Simulation summary

Compound & Symmetry & Functional & Result \\
\hline
Rb3YO3 & C2/m & r2SCAN meta-GGA & unit cell volume (28 atoms) 669.5 Å³ \\
LiRaLaTe3 & Cmcm & GGA-PBE & unit cell volume 872.2 Å³; number of atoms in the cell 24 \\
MnV₄O₅ & R-3m & r²SCAN+U & unit cell volume (hexagonal axes) 307.8 Å³; number of formula units Z 3; volume per atom 10.26 Å³ \\
Sr2CuO2Br & R-3m & DFT-LDA & unit cell volume (hexagonal axes, Z = 3) 374.9 Å³ \\